DFT results

## Ti2BiS (R3m)
r²SCAN results
unit cell volume (hexagonal axes): 222.7 Å³
number of formula units Z: 3
volume per atom: 18.56 Å³

## ordered Zn0.2Cd0.8S0.8Te0.2 (I-4)
mBEEF results
volume of the conventional unit cell (20 atoms): 523.9 Å³

## Sc2Mn3Fe (P63/mmc)
GGA-PBEsol results
cell volume (Z = 2): 159.1 Å³

## AgCuIn2S4 (P1)
GGA-PBEsol results
unit-cell volume: 355.9 Å³
number of atoms in the cell: 16

## hcp elemental silver (P6_3/mmc)
r²SCAN results
unit cell volume (2 atoms): 34.68 Å³

## ScTi2B4C (R-3m)
r²SCAN results
conventional cell volume (hexagonal axes): 455.0 Å³
number of atoms in the cell: 48

## PtSi2 (P4/mmm)
r²SCAN results
volume of the unit cell: 48.45 Å³
number of formula units Z: 1

## B2 RuTi (Pm-3m)
r2SCAN+rVV10 results
unit-cell volume (Z = 1): 28.74 Å³

## LiRu2Ir (P3m1)
r²SCAN results
cell volume V (4 atoms): 55.12 Å³

## ferric titanate (C2/c)
r2SCAN+U results
unit cell volume: 335.7 Å³
number of atoms in the cell: 32

## Sb2SiO5 (Cmc2_1)
HSEsol results
conventional cell volume: 715.8 Å³
number of formula units Z: 4

## LaTiNi2Ge2 (P-3m1)
r²SCAN results
unit cell volume (Z = 1): 103.9 Å³